With r2SCAN, we obtain for Si4GeC3 (P-43m) a lowest optical phonon at the zone centre (negative if imaginary) of 216.4 cm⁻¹.

With VASP (PBE, initial state), we obtain for the H3CO–Si(O)–Si–OCH3 surface dimer a Si 2p shift of the left atom of 0.67 eV.

With our DFT code (r2SCAN), we obtain for GaAs incorporating 25% GaP and 10^17 zinc atoms per cm³, grown at 500 °C with anion share 0.7 under a hydrogen pressure of 10^−1 bar and subsequently heat-treated at 475 °C (remark: an upper limit) a log10 of the compensating charge per cm³ of 12.

With r2SCAN+rVV10, averaged at 300 K, we obtain for Pt1 S1 Sn1 (P2_13, No. 198) a mean hole mass of 0.38 mₑ.

With PBEsol, we obtain for ordered Sc0.5In0.5N (P4/mmm, No. 123) (at 12 GPa) a volume of 11.3 Å³ per atom.

With PBEsol, we obtain for Hg1 Mg2 Se1 Te2 (I-4m2, No. 119) a lowest optical phonon at the zone centre (negative if imaginary) of 28.58 cm⁻¹.

Calculations on Hg2 Mg3 Sn1 (Pmma, No. 51) with PBEsol yield a formation energy of -0.24 eV per atom.

With r2SCAN with independent particles and HSE06's gap, at long wavelengths, we obtain for Ca1 Li1 P1 (Pnma, No. 62) (gap: HSE06, wavelength: 589, thickness: 500) a long-wave refractive index by independent particles of 2.68 and a long-wave birefringence by independent particles of 0.029.

Calculations on In2 Mg1 Ni1 (Cmcm, No. 63) with r2SCAN yield a density of 6.78 g/cm³, an energy above competing phases of 16 meV/atom, a cohesive energy of 2.97 eV/atom and a states at Fermi level of 0.34 per eV per atom.

Calculations on Ba1 Cd1 O2 (Pnma, No. 62) with r2SCAN yield a static dielectric constant of 17.4.

Calculations on CuRhO(AsO4) (C2/c) with r2SCAN yield a volume of 11.4 Å³ per atom.

With r2SCAN+rVV10, we obtain for Ge1 Mg3 Se4 (R3m, No. 160) a formation energy of -1.14 eV per atom.

With PBEsol, we obtain for La1 P2 Ru2 (I4/mmm, No. 139) (on the lattice of LaRu2Si2) a resistivity times mean free path, ρλ (along c) of 11.06 10⁻¹⁶ Ω m².

Calculations on rock salt MgS with PBE+D3 yield a formation energy of -1.54 eV per atom. Experimentally, it has a formation enthalpy of -346 kJ/mol (298.15 K).

Calculations on As3 Cs1 Fe2 Zn2 (P4mm, No. 99) (double counting: following, kelvin: 600) with PBEsol+DMFT at 600 K yield a magnetic ions' share of the states at the poorer edge of the gap by DMFT, taken as 0 if there is no gap or a wide band sets it of 0.0 %.

Calculations on Ge1 Hf3 O8 (P-42m, No. 111) (on the lattice of Hf3ZrO8) with r2SCAN (remark: doubtful: two programs disagree under PBEsol) yield a static dielectric constant of 22.4.

With r2SCAN+rVV10, we obtain for BeCO3 (P3121) a volume of 8.6 Å³ per atom.

With PBE, we obtain for Ag2 Cs1 Pt2 Sr4 (Immm, No. 71) a volume of 36.0 Å³ per atom.

With HSE06, we obtain for Cr1 La1 O4 (P2_1/c, No. 14) a calculated least direct gap of 2.40 eV.

With r2SCAN+rVV10, we obtain for Cl6 Hg1 Re1 (P-31c, No. 163) a net magnetic moment of 0.00 μB per atom.

With r2SCAN+rVV10, we obtain for Ba2 Cd1 Se3 (Pnma, No. 62) a formation energy of -1.87 eV per atom.

Calculations on BaCo2O4 (Ama2) with r2SCAN+U yield a calculated band gap of 1.54 eV.

With LDA, we obtain for A15 V3Ir a density of states within about 0.4 eV of the Fermi level of 0.863 states/eV per atom.

Calculations on KZn2ScTe4 (P-3m1) with r2SCAN yield a static dielectric constant of 12.4.